Computed values

V2Mo6Cr (space group P-3m1)
functional: r2SCAN
reflectivity at 450 nm: 57 %
reflectivity at 550 nm: 60 %
reflectivity at 633 nm: 60 %
reflectivity at 650 nm: 61 %

Tm₃Ni₇B₂ (space group No. 194)
functional: r2SCAN
reflectivity at 450 nm: 53 %
reflectivity at 550 nm: 56 %
reflectivity at 633 nm: 60 %
reflectivity at 650 nm: 60 %

Rh₃Cu₅ (space group No. 166)
functional: r2SCAN
reflectivity at 450 nm: 64 %
reflectivity at 550 nm: 69 %
reflectivity at 633 nm: 71 %
reflectivity at 650 nm: 71 %

PdRuTe₄ (space group No. 14)
functional: r2SCAN
reflectivity at 450 nm: 47 %
reflectivity at 550 nm: 47 %
reflectivity at 633 nm: 48 %
reflectivity at 650 nm: 48 %

Sr2CuSi3 (space group Fmmm)
functional: r2SCAN
reflectivity at 450 nm: 43 %
reflectivity at 550 nm: 38 %
reflectivity at 633 nm: 37 %
reflectivity at 650 nm: 37 %

Sc₂ZrB₆ (space group No. 191)
functional: r2SCAN
reflectivity at 450 nm: 45 %
reflectivity at 550 nm: 41 %
reflectivity at 633 nm: 34 %
reflectivity at 650 nm: 32 %

BaMgAu₂Al₂ (space group No. 164)
functional: r2SCAN
reflectivity at 450 nm: 51 %
reflectivity at 550 nm: 49 %
reflectivity at 633 nm: 55 %
reflectivity at 650 nm: 58 %

Ag7Au5 (space group C2/m)
functional: r2SCAN
reflectivity at 450 nm: 52 %
reflectivity at 550 nm: 88 %
reflectivity at 633 nm: 93 %
reflectivity at 650 nm: 93 %